Calculated properties

Y4TeS2 in R-3m; r²SCAN+rVV10 (remark: metallic, and in good metals electrons carry most of the heat); bulk over shear modulus 1.79; longitudinal sound speed 5.02 km/s; transverse sound speed 2.84 km/s; mean sound speed 3.15 km/s; Debye temperature 319 K; minimum lattice thermal conductivity 0.69 W/(m K)
TaNi2 in I4/mmm; r2SCAN; formation energy -0.32 eV/atom